Pm-3n Mo3Ge(100)/R-3c ScBO3(10-14) interface by r²SCAN+rVV10 (remark: this method failed a lab check: work of separation) → interfacial work of separation 1.00 J m-2